Computed values

Within r2SCAN meta-GGA, MnCo$_{5}$Ga$_{2}$ (space group No. 123) (remark: not an altermagnet) is found to have a current spin polarization along the optimal direction of 0.00 %, a largest altermagnetic band splitting of 0.00 eV and an average altermagnetic (AM) splitting of opposite-spin bands of 0.000 eV.

TiV3O9 (space group Cc) was studied in r2SCAN+U (remark: not an altermagnet), where its current spin polarization along the optimal direction equals 0.00 %, its largest altermagnetic band splitting equals 0.00 eV and its average altermagnetic (AM) splitting of opposite-spin bands equals 0.000 eV.

Within r2SCAN+U, CuCrTeO$_{6}$ (space group No. 102) (remark: not an altermagnet) is found to have a current spin polarization along the optimal direction of 0.00 %, a largest altermagnetic band splitting of 0.00 eV and an average altermagnetic (AM) splitting of opposite-spin bands of 0.000 eV.